Calculated properties

| crystal | symmetry | theory | result |
|---|---|---|---|
| hexagonal CuMg3Y3Zn2 | P-62m, no. 189 | r2SCAN | superconducting gap parameter Δ 0.089 meV; λL 65 nm; ξ 620 nm; electronic heat capacity coefficient renormalised by electron-phonon coupling 24 mJ/(K² mol of formula units); spin-summed density of states at the Fermi energy 0.78 per eV per atom; intraband plasma frequency Ωp 3.7 eV |
| rhombohedral AsSb2Te | R-3m, no. 166 | PBEsol + spin-orbit coupling | superconducting gap parameter Δ 1.1 meV; spread in the pairing gap Δ 40 %; λL 32 nm; ξ 100 nm; electronic heat capacity coefficient renormalised by electron-phonon coupling 12 mJ/(K² mol of formula units); spin-summed density of states at the Fermi energy 0.60 per eV per atom |
| monoclinic CGa2La2Ru2 | C2/m, no. 12 | r2SCAN | superconducting gap parameter Δ 0.083 meV; λL 80 nm; ξ 690 nm; electronic heat capacity coefficient renormalised by electron-phonon coupling 10 mJ/(K² mol of formula units); spin-summed density of states at the Fermi energy 0.43 per eV per atom; intraband plasma frequency Ωp 3.0 eV |
| hexagonal As4MgRh6 | P-6m2, no. 187 | r2SCAN | superconducting gap parameter Δ 0.11 meV; λL 88 nm; ξ 440 nm; electronic heat capacity coefficient renormalised by electron-phonon coupling 15 mJ/(K² mol of formula units); spin-summed density of states at the Fermi energy 0.40 per eV per atom; intraband plasma frequency Ωp 2.7 eV |